Computed values

Na3LuSb2 (space group No. 122) was studied in r²SCAN with spin-orbit coupling, where its CBM Rashba splitting parameter calculated with r²SCAN equals 0.08 eV Å, its single-axis share of the spin texture at the conduction band minimum in r²SCAN equals 50 %, its r²SCAN-calculated overall uniaxial share of spin polarisation at the conduction band edge equals 50 % and its valley splitting Δ_v of the valence band edge at the r²SCAN level equals 0.000 meV.

MgPo (space group P63mc) was studied in r²SCAN with spin-orbit coupling, where its CBM Rashba splitting parameter calculated with r²SCAN equals 0.13 eV Å, its single-axis share of the spin texture at the conduction band minimum in r²SCAN equals 50 %, its r²SCAN-calculated overall uniaxial share of spin polarisation at the conduction band edge equals 50 % and its valley splitting Δ_v of the valence band edge at the r²SCAN level equals 0.000 meV.